First-principles data

r2SCAN run on rhombohedral SrCdHf7O16 in R3 finished: volume of the conventional unit cell (hexagonal axes, Z = 3) = 926.2 Å³
r2SCAN run on CsGaO2 in I-42d finished: volume of the conventional unit cell = 284.5 Å³, number of formula units Z = 4
r2SCAN+rVV10 run on tetragonal Tl2CdSiS4 in I-42m finished: volume of the conventional unit cell (Z = 2) = 385.1 Å³, volume per atom = 24.07 Å³
HSE12 run on monoclinic Lu4HfZrN6 in C2/m finished: volume of the conventional unit cell = 304.9 Å³, number of atoms in the cell = 24, volume per atom = 12.71 Å³
r2SCAN+rVV10 run on trigonal Pt2GeS6 in P-31m finished: volume of the conventional unit cell (Z = 1) = 175.9 Å³, volume per atom = 19.54 Å³
PET-MAD-S 1.6 (machine-learned potential) run on tetragonal CsZnTlF4 in I4mm finished: volume of the conventional unit cell (14 atoms) = 254.8 Å³
r2SCAN run on rhombohedral Ag3Au3O4 in R-3m finished: volume of the conventional unit cell (hexagonal axes) = 497.5 Å³, number of formula units Z = 3
r2SCAN run on Mg5Rh2Pt in Pbam finished: volume of the conventional unit cell (Z = 2) = 259.2 Å³